Computed values

Crystal & Symmetry & Functional & Incompressibility [GPa] \\
\hline
orthorhombic Ta$_{2}$NbGe$_{6}$ & C222 & DFT (r2SCAN) & 161 \\
hexagonal ZrAgGa & P$\bar{6}$m2 & DFT (PBEsol) & 124 \\
triclinic Al$_{23}$VTe$_{13}$S$_{23}$ & P1 & DFT (r2SCAN) & 30 \\
tetragonal CoAgCu$_{4}$ & P4mm & DFT (PBEsol) & 164 \\
orthorhombic BaAg$_{2}$GaSn & Imm2 & PET-OMat-S (machine-learned potential) & 45 \\
hexagonal Hf$_{3}$Zr$_{3}$FeBi$_{2}$ & P$\bar{6}$2m & DFT (r2SCAN) & 111 \\
orthorhombic ZrTi$_{2}$Co & Cmcm & DFT (r2SCAN) & 126 \\
tetragonal Cs$_{2}$MnCl$_{4}$ & I4/mmm & r²SCAN+U+rVV10 & 24 \\
monoclinic Ac$_{2}$NpN$_{2}$Te$_{2}$ & C2/m & r²SCAN+rVV10 & 65 \\
AgHg2GaSe4 & I-42m & DFT-LDA & 61 \\
monoclinic VWP$_{4}$ & Cm & DFT (r2SCAN) & 170 \\
monoclinic Ti$_{4}$InN & C2/m & DFT (r2SCAN) & 135 \\
monoclinic Y$_{4}$Ga$_{2}$O$_{9}$ & P2$_{1}$/c & DFT (r2SCAN) & 123 \\
orthorhombic LiCaN & Pnma & DFT (r2SCAN) & 75 \\
Cs4SnO4 & P21/c & r²SCAN+rVV10 & 29 \\
rhombohedral BaZnNiGa & R3m & DFT (PBEsol) & 55 \\